| compound | space group | theory | vibrational entropy at 50 K [J/(mol K)] | vibrational entropy at 100 K [J/(mol K)] | vibrational entropy at 200 K [J/(mol K)] | vibrational entropy at 298 K [J/(mol K)] | vibrational entropy at 600 K [J/(mol K)] | vibrational entropy at 1000 K [J/(mol K)] |
|---|---|---|---|---|---|---|---|---|
| AlMnSiO₅ | No. 58 | r2SCAN+U | 3.2 | 17.6 | 62.4 | 106.4 | 214.4 | 308.0 |